Calculated properties

[r²SCAN with spin–orbit coupling] hafnium iron boride (HfFeB4) (#65): local orbital moment on Fe for spin quantisation along the c axis = 0.044 Bohr magnetons